Computed values

When monoclinic C12H11Cl2MnN5O (Cc) is calculated with r2SCAN+rVV10, the V_zz(Mn) is 2.54 ×10²¹ V/m², the Mn quadrupolar asymmetry parameter η_Q is 0.69, the size of the Mn NMR quadrupolar coupling C_Q is 20.3 MHz, the position of the highest-frequency peak in the manganese NQR spectrum is 5.65 MHz, the V_zz(O) is -13.0 ×10²¹ V/m² and the O quadrupolar asymmetry parameter η_Q is 0.54.

We ran r²SCAN on BaY2Mo4O16 (C2/c) and found that its V_zz(Ba) is -14.8 ×10²¹ V/m², its Ba quadrupolar asymmetry parameter η_Q is 0.58, its size of the Ba NMR quadrupolar coupling C_Q is 84.3 MHz, its position of the highest-frequency peak in the barium NQR spectrum is 44.4 MHz, its V_zz(Y) is -2.65 ×10²¹ V/m² and its Y quadrupolar asymmetry parameter η_Q is 0.62.